According to DFT-r2SCAN, the 119Sn Mössbauer spectrum of La5Au2Sn (I4/mcm) has a tin isomer shift referenced to SnO2 or CaSnO3 of 1.80 mm/s, a Mössbauer quadrupole splitting of tin of 0.46 mm/s, a Vzz at the Sn nucleus of -5.49 ×10²¹ V/m² and an electric field gradient asymmetry η at the tin nucleus of 0.00.

At the DFT-r2SCAN level, monoclinic Sn2LiF5 (Cc, No. 9) shows a Vzz at the Li nucleus of -0.089 ×10²¹ V/m², an electric field gradient asymmetry η at the lithium nucleus of 0.21, a magnitude of the Li quadrupole coupling constant of 0.087 MHz and a highest-frequency Li NQR line of 0.044 MHz.

At the DFT-r2SCAN level, BeSiP2 (Pna21) shows a theoretical density of 2.46 g cm⁻³, a formation energy ΔEcp relative to the most competing phases of 12 meV per atom and an E_coh of 4.25 eV atom⁻¹.

At the DFT-r2SCAN level, orthorhombic Mg6Ge2Si (Immm, No. 71) shows an elastic modulus c11 of 123 GPa, an elastic modulus c12 of 22.1 GPa, an elastic modulus c13 of 24.8 GPa, an elastic modulus c22 of 126 GPa, an elastic modulus c23 of 22.1 GPa and an elastic modulus c33 of 123 GPa.

At the DFT-r2SCAN level, hexagonal Zn2Nb (P6_3/mmc, No. 194) shows an interband imaginary permittivity ε″ at 3 eV of 14 and an interband imaginary permittivity ε″ at 5 eV of 9.1.

According to DFT-r2SCAN, monoclinic RhAg2TlF8 (P2/m, No. 10) has an enthalpy of formation of -1.65 eV atom⁻¹.

At the DFT-r2SCAN level, ZrMn2C2 (P-3m1) shows a Vzz at the Zr nucleus of 1.10 ×10²¹ V/m², an electric field gradient asymmetry η at the zirconium nucleus of 0.00, a magnitude of the Zr quadrupole coupling constant of 4.69 MHz, a highest-frequency Zr NQR line of 1.41 MHz, a Vzz at the Mn nucleus of -3.02 ×10²¹ V/m² and an electric field gradient asymmetry η at the manganese nucleus of 0.00.

At the DFT-r2SCAN level, orthorhombic Rh3NdSi2 (Imma, No. 74) shows a Drude plasma energy ħΩ_p of 2.86 eV, a r.m.s. Fermi speed of 5.69 ×10⁵ m/s, an electrical resistivity times electron MFP of 36.0 ×10⁻¹⁶ Ω m², a plasma frequency along the direction where it is lowest of 2.18 eV, a maximum Drude plasma frequency of 3.80 eV and a product of resistivity and electron mean free path along the most favourable axis of 22.5 ×10⁻¹⁶ Ω m².

At the HSE06 + SOC level, holes in MgSnAsP (I212121) shows a Seebeck coefficient at 600 K and a carrier concentration of 1e+18 cm⁻³ of 618 μV K⁻¹, a Seebeck coefficient at 600 K and a carrier concentration of 1e+19 cm⁻³ of 422 μV K⁻¹, a Seebeck coefficient at 600 K and a carrier concentration of 1e+20 cm⁻³ of 238 μV K⁻¹ and a Seebeck coefficient at 600 K and a carrier concentration of 1e+21 cm⁻³ of 102 μV K⁻¹.

At the r2SCAN+rVV10 level, monoclinic CmSCl (P2_1/c, No. 14) shows an elastic modulus c44 of 25.8 GPa, an elastic modulus c55 of 17.9 GPa, an elastic modulus c66 of 32.1 GPa, an elastic modulus c15 of 12.7 GPa, an elastic modulus c25 of -3.8 GPa and an elastic modulus c35 of 2.3 GPa.

According to DFT-r2SCAN, tetragonal CuPt9Y2 (P4/mmm, No. 123) has a reflectance (λ = 450 nm) of 62 %, a reflectance (λ = 550 nm) of 60 %, a reflectance (λ = 633 nm) of 52 % and a reflectance (λ = 650 nm) of 50 %.

At the r2SCAN0 level, tetragonal MnBa24Si7O40 (I-4m2, No. 119) shows a theoretical density of 5.84 g cm⁻³ and a formation energy ΔEcp relative to the most competing phases of 7 meV per atom.

According to r2SCAN+rVV10, orthorhombic PdYBaSe3 (Pnma, No. 62) has an average Bader volume of Ba of 26.8 Å³, an average Bader volume of Y of 15.1 Å³, an average Bader volume of Pd of 19.4 Å³ and an average Bader volume of Se of 33.0 Å³.

At the WC level, tetragonal ZnNiPtSc (I-4m2, No. 119) shows an electronic DOS in a window of about ±0.2 eV centered on the Fermi energy of 0.402 states/eV per atom and an average electron speed at the Fermi level of 5.265 10⁵ m/s.

According to r2SCAN+U+rVV10, monoclinic MnPb2SrBr8 (P2/m, No. 10) has a Mn-site μ_spin magnitude (incl. SOC) of 4.57 μB.

According to DFT-r2SCAN, the 99Ru Mössbauer spectrum of Sr3CoRu2O9 (P-3m1) has a δIS (Ru, rel. to Ru metal) of 0.01 mm/s, an electric quadrupole interaction parameter eQV_zz for ruthenium of -0.07 mm/s, a Vzz at the Ru nucleus of -0.86 ×10²¹ V/m² and an electric field gradient asymmetry η at the ruthenium nucleus of 0.58.

At the r2SCAN+rVV10 level, C24H22N4O6 (P-1) shows an elastic modulus c11 of 18.9 GPa, an elastic modulus c12 of 11.0 GPa, an elastic modulus c13 of 13.6 GPa, an elastic modulus c22 of 29.0 GPa, an elastic modulus c23 of 27.5 GPa and an elastic modulus c33 of 36.5 GPa.

At the r2SCAN+U level, V7(PO4)6 (P-1) shows an elastic modulus c45 of -4.8 GPa, an elastic modulus c46 of -4.7 GPa and an elastic modulus c56 of 2.7 GPa.

According to DFT-r2SCAN, monoclinic Ni3Mg9La (C2/m, No. 12) has a resistivity × MFP, worst axis of 21.5 ×10⁻¹⁶ Ω m².

According to DFT-r2SCAN, cubic Al5Gd3O12 (Ia-3d, No. 230) has a max. atomic-sphere spin moment ms of 6.87 μB and an energy difference E_non-AM − EAM between the most stable non-altermagnetic and altermagnetic orders of 0.0 meV per magnetic atom.

According to DFT-r2SCAN, YRh3Ge2 (P6/mmm) has an interband imaginary permittivity ε″ at 0.5 eV of 30, an interband imaginary permittivity ε″ at 0.75 eV of 33, an interband imaginary permittivity ε″ at 1 eV of 38, an interband imaginary permittivity ε″ at 1.25 eV of 25, an interband imaginary permittivity ε″ at 1.5 eV of 17 and an interband imaginary permittivity ε″ at 2 eV of 20.

According to r2SCAN+rVV10, FrK2Ag3As2 (R-3m) has a Vzz at the Ag nucleus of -19.1 ×10²¹ V/m², an electric field gradient asymmetry η at the silver nucleus of 0.05, a Vzz at the As nucleus of 4.21 ×10²¹ V/m², an electric field gradient asymmetry η at the arsenic nucleus of 0.00, a magnitude of the As quadrupole coupling constant of 31.7 MHz and a highest-frequency As NQR line of 15.8 MHz.

According to DFT-r2SCAN, Mo2Co3Si (P63/mmc) has an enthalpy of formation of -0.18 eV atom⁻¹.

According to DFT-HSE06, K3Ba2UTe6 (C2/m) has a theoretical min. direct gap of 1.39 eV.

According to r2SCAN with HSE06 band edges, antisite selenium on the boron sublattice in orthorhombic CuBSe2 (Pna2_1, No. 33) (at the allowed chemical potentials that minimize its formation energy) has an E_f(q = +1, EF = E_VBM) of 2.02 eV, an E_f(q = 0, EF = E_VBM) of 2.51 eV, an E_f(q = -1, EF = E_VBM) of 3.36 eV, an E_f(q = -2, EF = E_VBM) of 5.21 eV and an E_f(q = -3, EF = E_VBM) of 7.15 eV.

According to DFT-r2SCAN, Na3Mg2NpS6 (C2/m) has a max. atomic-sphere spin moment ms of 2.37 μB.

At the DFT-r2SCAN level, monoclinic Na2CS3 (C2/c, No. 15) (remark: without LO-TO splitting) shows a top zone-centre optical mode of 914 cm⁻¹.

According to r2SCAN with HSE06 band edges, S vacancy in hexagonal Ga2S3 (P61) (site 6a at 0.0 0.35 0.87, in the growth that favours it most) (remark: further charges may be stable) has a defect formation enthalpy with the Fermi energy at midgap of 1.46 eV.

According to DFT-HSE06, a (100) slab of orthorhombic Te2SO7 (Pmn2_1, No. 31) (O-terminated, with Te beneath, from the bulk band edges) has a surface ionization energy of 7.72 eV.

According to DFT-HSE06, Ga3AlP2As2 (Fmm2) (+1% biaxial strain in the (100) plane) has an atomic volume of 21.9 Å3/atom.

According to DFT-r2SCAN, orthorhombic Pd3LiSr3 (Cmcm, No. 63) has an atomic volume of 25.4 Å3/atom.

According to DFT-PBEsol, rhombohedral In5SbAlN7 (R3m, No. 160) has an atomic volume of 12.3 Å3/atom.